First-principles data

With r2SCAN+rVV10, we obtain for Li4CdO3 (I-4m2) a total spin moment per formula unit of 0.00 μB.
Calculations on Ba8ZrW16O51(TeO3)7 (Cm) with DFT (r2SCAN) yield a net moment of 0.00 μB/formula unit.
With hybrid DFT (HSE06), we obtain for cubic barium metastannate a total magnetic moment of 0.00 μB/formula unit.
With DFT (r2SCAN), we obtain for Na2CdSiO4 (I-42m) a magnetic moment of 0.00 μB/formula unit.
Calculations on Be3Mn3Se4Te2 (P3m1) with DFT (PBEsol) (remark: not the ground state) yield a net magnetic moment of 12.93 μB/formula unit.
Calculations on Cr2Pd8Ge (Immm) with DFT (r2SCAN) yield a total magnetic moment of 0.00 μB per formula unit.
Calculations on LiFeF6 (R-3) with PBEsol+SOC (remark: other calculations of this phase find no net moment) yield a total magnetic moment per formula unit of 3.00 μB.
Calculations on Sc7RhO12 (C2/c) with hybrid DFT (HSE06) yield a total magnetic moment of 0.00 μB per formula unit.
With DFT (PBEsol), we obtain for Eu6ZnIn (P-6m2) (remark: another spin order may be lower) a M_tot per f.u. of 44.35 μB.
With PBE+U, we obtain for AgNiNbO4 (P4322) (remark: another spin order may be lower) a total spin moment of 2.00 μB per formula unit.
Calculations on Ti5Nb4Pt6B18 (P-6m2) with DFT (r2SCAN) yield a magnetic moment per formula unit of 0.00 μB.
Calculations on Y2MnNi4Sb3 (P-4m2) with DFT (r2SCAN) (remark: another spin order may be lower) yield a total magnetic moment of 4.15 μB per formula unit.